Calculated properties

| compound | symmetry | theory | unit cell volume (Z = 1) [Å³] |
|---|---|---|---|
| Fe₆GaGe | P6̄m2, No. 187 | DFT-r2SCAN | 97.44 |